crystal & space group & theory & result \\
\hline
K3ZnF5 & I4/mcm, #140 & DFT (r2SCAN) & mh (∥ ab) 4.8 mₑ \\
C6H10N6O4 & P-1, #2 & hybrid DFT (HSE06) & computed smallest valence-to-conduction band separation at the same k-point 5.68 eV; computed Eg (with SOC) 5.63 eV \\